First-principles data

At the AMSET without the carriers' screening of phonons (r2SCAN's bands fitted to HSE06's, with spin-orbit coupling) level, pyrite-type magnesium ditelluride (space group Pa-3) (temperature: 600, bands: hse06, carriers: electrons, doping: 19) shows an AMSET-calculated electron mobility μe at 600 K of 15 cm²/Vs, an AMSET electron mobility along the second-best axis at 600 K of 15 cm²/Vs, a polar optical phonon (POP) fraction of intrinsic electron scattering at 600 K of 93 %, an inverse electron lifetime due to polar phonons in the impurity-free crystal at 600 K of 113.8 per ps, an electron mobility at n = 10¹⁹ cm⁻³ and 600 K (AMSET) of 12 cm²/Vs and an AMSET n-type conductivity at 600 K for n = 10¹⁹ cm⁻³ of 19 S/cm.